Simulation summary

Compound  Space group  System  Method  Remark  Result  measured
(131) La$_{6}$AgBi$_{5}$ surface  C2/m  -  r2SCAN meta-GGA  -  surface energy per unit area 0.53 J m⁻²  -
Ra$_{2}$GdAg$_{5}$S$_{6}$  C2/m  -  r2SCAN meta-GGA  -  site-averaged Gd spin moment (incl. induced contributions) 7 μ_B  -
(101) BaPdAuIn$_{2}$ surface  P4/nmm  Au-terminated, with In beneath  r2SCAN meta-GGA  -  surface energy per unit area 0.85 J m⁻²  -
Hg$_{4}$ZnSe$_{4}$Te  Imm2  (001)-plane biaxial strain: +2%  r2SCAN meta-GGA  -  volume per atom 29.7 Å³/atom  -
Ge–Sb–Se glass (19 at.% Ge, 25 at.% Sb and 56 at.% Se)  -  -  r2SCAN meta-GGA  a learned potential made the glass  static k value 20.286  -
Ni$_{6}$AlB$_{3}$  Cmc2$_{1}$  -  r2SCAN meta-GGA  -  CIELAB lightness L* 76; CIELAB red-green coordinate a* 0.00; b* 8; C*$_{ab}$ 8  -
ordered Mg$_{0.5}$Zn$_{0.5}$Te  P$\bar{4}$m2  (100)-plane biaxial strain: +0.5%  DFT (PBEsol)  -  lowest q = 0 optical phonon frequency ν$_{opt}$ (minus sign if imaginary) 50.07 cm⁻¹  -
Mg$_{4}$NiPt$_{3}$  I4/mmm  -  r2SCAN meta-GGA  elastically unstable  density 10.2 g/cm³  -
platinum(II) bromide  R$\bar{3}$m  -  r2SCAN+rVV10  -  electron effective mass m* 1.90 mₑ  -
Sr$_{2}$RuGa  R3m  (0001)-plane biaxial strain: +1.5%  PBEsol+DMFT  -  largest local d moment surviving at long times in the paramagnet 0.107 μ_B; max. d-shell μ$_{inst}$ 1.387 μ_B; quasiparticle mass enhancement factor m*/m$_{b}$ 1.097  -
TiPt$_{2}$Se$_{3}$Te$_{3}$  P3m1  -  rVV10  -  incompressibility 47 GPa  -
Ga$_{2}$Al$_{2}$Sb$_{3}$As  C2  -  r2SCANh  -  static relative permittivity 12.5  -
NaYPaS4  Imma  -  r2SCAN+rVV10  -  minimum Na–S interatomic distance 2.72 Å; minimum Pa–S interatomic distance 2.72 Å; minimum Y–S interatomic distance 2.74 Å  -
Sc$_{4}$CoNi$_{2}$  I4/mmm  -  r2SCAN meta-GGA  -  incompressibility 85 GPa  -
tetragonal Hf$_{3}$Te$_{2}$(001) contact on cubic LiCl(100)  -  -  r2SCAN+rVV10 with HSE06 band edges  this method failed a lab check: a barrier's change between two metals on one substrate  E$_{c}$ − E$_{F}$ at the interface 4.17 eV; E$_{F}$ − E$_{v}$ at the interface 3.72 eV  -
Si-B-O-N glass (cation ratio Si:B = 72:28, N/(N+O) = 0.51)  -  -  r2SCAN+rVV10  a learned potential made the glass  longitudinal sound velocity 8.06 km s⁻¹; shear-wave velocity V$_{S}$ 4.57 km s⁻¹  -
BaCu4VO(PO4)4  P4212  -  HSE06 hybrid DFT  -  theoretical electronic band gap 3.36 eV  -
cadmium indium selenide  P$\bar{4}$2m  -  r2SCAN + spin-orbit coupling  -  r2SCAN band gap with spin-orbit coupling 1.29 eV  band gap 1.55 eV (α, indirect, photoconductivity)
Ba$_{2}$(CN$_{2}$)F$_{2}$  P$\bar{3}$m1  -  r2SCAN meta-GGA  -  hull distance 6 meV atom⁻¹; energy of cohesion 5.61 eV atom⁻¹; density 4.15 g/cm³  -
Ni$_{2}$Ge$_{3}$  P6$_{3}$/mmc  NSP calculation  r2SCAN meta-GGA  -  volume per atom 14.6 Å³/atom  -
BaSrZn2O2Se2  P3m1  -  r2SCAN meta-GGA  -  constant-volume specific heat (Cv, 298 K) 0.333 J/g·K  -
monoclinic hafnium oxide  P2$_{1}$/c  yttrium–vacancy defect pair (Y$_{Hf}$–Va$_{O}$)  HSE06 hybrid DFT  -  binding energy E$_{b}$ for Y$_{Hf}^{1-}$ + Va$_{O}^{2+}$ ⇌ (Y$_{Hf}$–Va$_{O}$)$^{1+}$ (energy released on pairing) 0.78 eV; binding energy E$_{b}$ for Y$_{Hf}^{1-}$ + Va$_{O}^{1+}$ ⇌ (Y$_{Hf}$–Va$_{O}$)$^{0}$ (energy released on pairing) 0.53 eV; binding energy E$_{b}$ for Y$_{Hf}^{1-}$ + Va$_{O}^{0}$ ⇌ (Y$_{Hf}$–Va$_{O}$)$^{1-}$ (energy released on pairing) 0.04 eV; binding energy E$_{b}$ for Y$_{Hf}^{1-}$ + Va$_{O}^{1-}$ ⇌ (Y$_{Hf}$–Va$_{O}$)$^{2-}$ (energy released on pairing) -0.21 eV  -
Hf$_{3}$AlAs  Cmcm  -  r2SCAN meta-GGA  -  θ$_{D}$ from elastic constants 266.1 K  -
Pt$_{3}$TeSOSe$_{3}$  Cm  -  rVV10  -  transverse sound velocity v$_{t}$ of the polycrystalline aggregate 1.778 km s⁻¹; θ$_{D}$ from elastic constants 213.4 K  -
Au$_{4}$SiSb  P$\bar{1}$  -  r2SCAN meta-GGA  -  minimum Au–Si interatomic distance 2.48 Å; minimum Au–Sb interatomic distance 2.75 Å  -
Zr$_{5}$RhZn$_{4}$  P4/mmm  -  r2SCAN meta-GGA  -  formation energy -0.41 eV atom⁻¹  -
Cu$_{3}$HgZn$_{2}$GaSiTe$_{8}$  P222  temperature: 600, bands: hse06, doping: 19  Boltzmann transport at a constant relaxation time (r2SCAN's bands fitted to HSE06's, with spin-orbit coupling)  -  thermopower at n = 10¹⁹ cm⁻³ and T = 600 K within the constant scattering time approximation -195 μV K⁻¹; conductivity effective mass m*$_{c}$ for 10¹⁹ cm⁻³ n-type doping at 600 K 0.22 mₑ; N$_{v}$*K* (n-type, 10¹⁹ cm⁻³, 600 K) 0.9; maximum n-type power factor at 600 K (τ = 10 fs) 6.2 μW/(cm K²); n-type PF_max (best axis, 600 K, τ = 10 fs) 6.6 μW/(cm K²); peak σS² along the most favorable axis relative to σS² along the least favorable axis at equal n-type doping (600 K) 1.1  -
R-3c IrF3(0001) on P3121 GaAsO4(0001)  -  -  r2SCAN+rVV10  -  shortest film–substrate distance 1.88 Å  -
Cs$_{6}$PdTa$_{4}$F$_{28}$  P$\bar{1}$  -  HSE06 hybrid DFT  -  theoretical electronic band gap 4.37 eV  -
Ba(NH$_{3}$)$_{2}$Br$_{2}$  R$\bar{3}$m  -  r2SCAN+rVV10  -  electron effective mass m* 0.36 mₑ  -
calcium hafnate  R$\bar{3}$  -  r2SCAN meta-GGA  -  shear elastic modulus 65 GPa; modulus of elasticity in tension 170 GPa  -
Co$_{2}$Ge$_{3}$  C2/c  -  r2SCAN meta-GGA  -  average Bader volume per Co atom 12.2 Å^3; average Bader volume per Ge atom 16.3 Å^3  -